{"formula": "orthorhombic Pb2SbNbO6", "sg": "Pmm2, #25", "xc": "MACE-MPA-0 (machine-learned potential)", "unit cell volume [Å³]": 182.1, "number of atoms in the cell": 10}
{"formula": "rhombohedral CsKNaAu3Bi2", "sg": "R3m, #160", "xc": "DFT-HSE06", "unit cell volume (hexagonal axes) [Å³]": 772.6, "number of atoms in the cell": 24}
{"formula": "tetragonal TaRu", "sg": "P4/mmm, #123", "xc": "DFT-r2SCAN", "unit cell volume [Å³]": 31.44, "number of formula units Z": 1}
{"formula": "orthorhombic CdIn2Zr2S8", "sg": "Imm2, #44", "xc": "DFT-r2SCAN", "unit cell volume (26 atoms) [Å³]": 622.4}
{"formula": "tetragonal Li9WN5", "sg": "I-4, #82", "xc": "DFT-r2SCAN", "unit cell volume (Z = 2) [Å³]": 289.8}
{"formula": "orthorhombic Ag2SbAsSe2", "sg": "Pmn21, #31", "xc": "DFT-r2SCAN", "unit cell volume (Z = 2) [Å³]": 330.2}
{"formula": "orthorhombic Ti3Zn2Ga", "sg": "Cmmm, #65", "xc": "DFT-r2SCAN", "unit cell volume (Z = 2) [Å³]": 185.5}
{"formula": "rhombohedral Li3Ni4IrGa2", "sg": "R-3m, #166", "xc": "DFT-r2SCAN", "unit cell volume (hexagonal axes) [Å³]": 340.5, "number of formula units Z": 3}
{"formula": "monoclinic Zr2PS2", "sg": "C2/m, #12", "xc": "rVV10", "unit cell volume (Z = 2) [Å³]": 213.2}
{"formula": "Nb6Mo2CoNi3Cu4", "sg": "Fmm2", "xc": "SevenNet-l3i5 (machine-learned potential)", "remark": "doubtful: it relaxed to a cell whose proportions differ from the given one's by over 8%", "unit cell volume [Å³]": 926.5, "number of formula units Z": 4}
{"formula": "rock salt zirconium(IV) carbide", "xc": "DFT-PBE", "unit cell volume (8 atoms) [Å³]": 103.8, "volume per atom [Å³]": 12.98}
{"formula": "monoclinic Lu8Bi7O28(AsO4)", "sg": "C2, #5", "xc": "r²SCANh", "unit cell volume (96 atoms) [Å³]": 1188, "volume per atom [Å³]": 12.37}